First-principles data

PET-OMAD-S (machine-learned potential) predicts that fluorite-type scandium dihydride (Fm-3m) has a cell volume (12 atoms) of 105.4 Å³.
BLYP gives CaAu2Sn7 (I4/mmm) a volume of the unit cell of 586.7 Å³ and a number of formula units Z of 2.
RPBE gives (NH4)6Sb4(SO4)3F12 (P3) (remark: it relaxed far from the starting structure) a unit cell volume of 2335 Å³, a number of atoms in the cell of 183 and a volume per atom of 12.76 Å³.
GGA-PBEsol gives Ni4Zn (I4/m) a conventional cell volume (Z = 2) of 107.6 Å³.
DFT-LDA predicts that Be2Zn3SSe4 (R3m) has a unit cell volume (hexagonal axes, Z = 3) of 570.8 Å³ and a volume per atom of 19.03 Å³.
r2SCAN meta-GGA gives Pr3Co3Ga (Cmcm) a unit-cell volume of 597.8 Å³ and a number of atoms in the cell of 28.
GGA-PBEsol predicts that CSi7 (P3m1) has a conventional cell volume (Z = 1) of 140.1 Å³.
r2SCAN meta-GGA predicts that Gd2Rh4CdPb (P4/mmm) has a unit-cell volume (8 atoms) of 148.2 Å³ and a volume per atom of 18.53 Å³.
r2SCAN meta-GGA gives rocksalt lithium iodide a volume of the unit cell (Z = 4) of 215.4 Å³ and a volume per atom of 26.93 Å³.
r²SCAN+D3(BJ) gives C4H9PO4Se (Pc) a unit-cell volume (Z = 2) of 419.6 Å³ and a volume per atom of 11.04 Å³.
B3LYP predicts that HoFeO3 (holmium orthoferrite) (Pnma) has a unit cell volume of 228.2 Å³ and a number of atoms in the cell of 20.
MACE-MPA-0 (machine-learned potential) predicts that YNbO4 (yttrium niobate) (P-42_1m) has a unit cell volume (Z = 2) of 163.7 Å³.
GGA-PBEsol predicts that Ba4CuPdO6 (C2/m) has a conventional cell volume (24 atoms) of 401.9 Å³ and a volume per atom of 16.75 Å³.
r2SCAN meta-GGA predicts that Nb2CN (Pm) has a unit cell volume (16 atoms) of 176.9 Å³.
r2SCAN meta-GGA predicts that elpasolite Rb2KScF6 has a cell volume V (40 atoms) of 734.4 Å³.
r2SCAN meta-GGA gives Cu5ZnGe (Cmmm) a cell volume (14 atoms) of 185.1 Å³.
SOGGA predicts that CsLaLuF7 (Amm2) has a unit-cell volume (20 atoms) of 371.3 Å³.
r²SCAN+D4 predicts that Cd2Zn3S4Te (R3m) has a unit cell volume (hexagonal axes) of 694.2 Å³ and a number of formula units Z of 3.
r2SCAN meta-GGA predicts that Cr3O2 (Cccm) has a unit cell volume (20 atoms) of 255.2 Å³.
r²SCAN+U predicts that quadruple perovskite YCu3Cr4O12 has a volume of the conventional unit cell of 382.8 Å³ and a number of formula units Z of 2.
r2SCAN meta-GGA gives Mg4PdCu (I422) a unit cell volume (Z = 2) of 219.3 Å³ and a volume per atom of 18.27 Å³.
r²SCAN+U predicts that Cs2Ni3RhF12 (R-3m) has a cell volume V (hexagonal axes) of 824.6 Å³, a number of atoms in the cell of 54 and a volume per atom of 15.27 Å³.
r2SCAN meta-GGA gives SrBeScF7 (P21/m) a unit-cell volume (Z = 2) of 321.2 Å³.
r2SCAN meta-GGA predicts that LuY3Ti4O14 (C2/c) has a unit cell volume of 1022 Å³ and a number of atoms in the cell of 88.